Computed values

Task: estimate the HSE06 result for SrSnSe2 (P2_1/c, monoclinic).
Answer: calculated minimum direct band gap 1.54 eV

Task: estimate the HSE06 result for Rb2Po2O5 (Imm2, orthorhombic).
Answer: calculated minimum direct band gap 0.96 eV

Task: estimate the HSE06 result for BiAuF6 (C2/c, monoclinic).
Answer: calculated minimum direct band gap 3.51 eV and calculated band gap with SOC 3.53 eV

Q: What does HSE06 give for Li2ZnO2 (P-4m2, tetragonal)?
A: The calculated minimum direct band gap is 4.51 eV.

Task: estimate the r²SCAN result for Na2BF3(BF4)2 (P1, triclinic).
Answer: calculated minimum direct band gap 8.60 eV

Q: What does HSE06 give for CdSeO3 (Pnma)?
A: The calculated minimum direct band gap is 4.85 eV.

Q: What does r2SCAN+rVV10 give for LaI2Br (P-1) (no spin)?
A: The calculated minimum direct band gap is 2.77 eV.

Task: estimate the HSE06 result for SrIn2P2 (R-3m, rhombohedral).
Answer: calculated minimum direct band gap 0.85 eV

Q: What does r2SCAN+rVV10 give for rocksalt MnO (Fm-3m, cubic)?
A: The calculated minimum direct band gap is 2.33 eV.

Task: estimate the r²SCAN result for Bi2Cl9 (R-3, rhombohedral).
Answer: calculated minimum direct band gap 1.21 eV

Q: What does r2SCAN+U give for Na3AlCr2O6 (C2/m)?
A: The calculated minimum direct band gap is 3.72 eV.

Task: estimate the r²SCAN result for CuFeO(AsO4) (C2/c, monoclinic).
Answer: calculated minimum direct band gap 1.27 eV